hexagonal Mo₂WN (molybdenum tungsten nitride) in P6₃/mmc, hexagonal
functional: SevenNet-0 (machine-learned potential)
bulk modulus: 270 GPa

antiperovskite AlSc₃C in Pm3̄m, cubic, mobile holes (h⁺)
functional: r2SCAN + SOC
remark: The undoped crystal's own electrons and holes change the coefficient by 10 μV/K or more up to 10²⁰ per cm³ at 300 K, up to 10²¹ at 600 K and up to 10²¹ at 900 K, and the second set's often at heavier doping and lower temperature too. Those values, of which some even have their sign reversed, hang on the overlap, and on giving electrons and holes the same relaxation time. r2SCAN can close a real gap. HSE06 gives these bands no gap
highest power factor over relaxation time (300 K): 5.6 ×10¹⁰ W/(m K² s)
highest power factor over relaxation time (600 K): 16 ×10¹⁰ W/(m K² s)
highest power factor over relaxation time (900 K): 19 ×10¹⁰ W/(m K² s)